TiAu3Zn2 in P4/mmm, (110) surface, 8.6 Å film | HSE06 | magnetization M 0.22 Bohr magnetons per atom
Li3MnU3S8 in R-3m | r²SCAN | magnetization M 0.80 Bohr magnetons per atom
ZnMn4S2Te3 in R3m, on the lattice of ZnCd4S2Te3 | HSE12 | magnetization M 2.00 Bohr magnetons per atom
copper mercury tin selenide (Cu2Hg2SnSe5) in No. 9 | r2SCAN+rVV10 | magnetization M 0.00 Bohr magnetons per atom
CaMnSi2O6 in R-3, -3% uniaxial strain along [11-20], other dimensions held | HSE06 | magnetization M 0.50 Bohr magnetons per atom
Ba2UNiO6 in Fm-3m | TASK | magnetization M 0.20 Bohr magnetons per atom
ZrSi2-type TiGe2 | r²SCAN | magnetization M 0.00 Bohr magnetons per atom
magnesium vanadium chloride (MgV2Cl6) in No. 12 | r²SCAN (remark: not the ground state) | magnetization M 0.67 Bohr magnetons per atom
NaPbMnH6 in F-43m | WC | magnetization M 0.22 Bohr magnetons per atom
calcium iridium oxide (Ca3IrO6) in No. 14 | r²SCAN | magnetization M 0.00 Bohr magnetons per atom
KLiUTe3 in Cmcm | r2SCAN+rVV10 | magnetization M 0.00 Bohr magnetons per atom
EuRh2 in Fd-3m, -3.6% biaxial strain in the (001) plane | r²SCAN | magnetization M 2.07 Bohr magnetons per atom
Y2AgGa3 in Cm | r²SCAN | magnetization M 0.09 Bohr magnetons per atom
CuSO4 in No. 50 | r2SCAN+U+rVV10 | magnetization M 0.00 Bohr magnetons per atom
Na5CuF8 in Cmmm | r²SCAN | magnetization M 0.14 Bohr magnetons per atom
PdSb2O6 in No. 136 | r²SCAN | magnetization M 0.00 Bohr magnetons per atom
Fe4CoAl2 intermetallic in No. 166 | r²SCAN | magnetization M 1.54 Bohr magnetons per atom
Ti2PtCu intermetallic in No. 11 | r²SCAN | magnetization M 0.00 Bohr magnetons per atom
Gadox (Gd2O2S), +1.5% equibiaxial strain in (11-20) | GGA-PBEsol | magnetization M 2.80 Bohr magnetons per atom
strontium manganese neptunium oxide (Sr2MnNpO6) in No. 14 | r2SCAN+U | magnetization M 0.60 Bohr magnetons per atom
Rb2W3O9(TeO3) in No. 159 | r²SCAN | magnetization M 0.00 Bohr magnetons per atom
sodium calcium rhodium germanide (NaCaRh4Ge4) in No. 123 | r²SCAN | magnetization M 0.00 Bohr magnetons per atom
iron molybdenum oxide (Fe4Mo3O14) in No. 121 | r2SCANh (remark: the magnetic order is undecided) | magnetization M 0.00 Bohr magnetons per atom
magnesium chromium nitride (Mg3CrN3) in No. 63 | r²SCAN | magnetization M 0.00 Bohr magnetons per atom